LiLa₂NiO₅ (Ima2, orthorhombic) / r2SCAN meta-GGA / ΔEf -2.71 eV/atom
wurtz-stannite Cu₂ZnSiS₄ / HSE06 hybrid DFT / ΔEf -0.70 eV/atom
LaIr2GeSi (I4mm) / r2SCAN meta-GGA / ΔEf -1.00 eV/atom
TmPt₂Cd (Fm3̄m, cubic) / DFT (PBE) / ΔEf -0.86 eV/atom
Cs₅Co₂Fe₂O₉ (P1, triclinic) / r²SCAN+rVV10 / ΔEf -1.62 eV/atom
ScCrC₂ (P6₃/mmc, hexagonal) / DFT-LDA / ΔEf -0.48 eV/atom
LaRh3B2 (P6/mmm) / r²SCAN+rVV10 / ΔEf -0.73 eV/atom
HfZrCSi (P4/mmm, tetragonal) / MACE-MPA-0 (machine-learned potential) / ΔEf -0.34 eV/atom
Sr₅Cu₆ThO₁₂ (P4/mmm, tetragonal) / r²SCAN+rVV10 / ΔEf -2.13 eV/atom
Ba₂P₂Se₆ (P2₁/c, monoclinic) / r²SCAN+rVV10 / ΔEf -1.22 eV/atom
ZrTaN₂ (P6̄m2, hexagonal) / DFT (PBE) / ΔEf -1.39 eV/atom
CaNi₅Si₃ (Cm, monoclinic) / r2SCAN meta-GGA / ΔEf -0.36 eV/atom
Ag2TeI6 (P-31m) / r2SCAN meta-GGA / ΔEf -0.17 eV/atom
LaYTe (I4/mmm) / DFT (PBE) / ΔEf -0.95 eV/atom
rock-salt AgCl (Fm3̄m, cubic) / r2SCAN meta-GGA / ΔEf -0.64 eV/atom [measured: formation enthalpy = -127.07 kJ/mol (cerargyrite, 298 K)]
KLaTe₂ (R3̄m, rhombohedral) / r²SCAN+rVV10 / ΔEf -1.75 eV/atom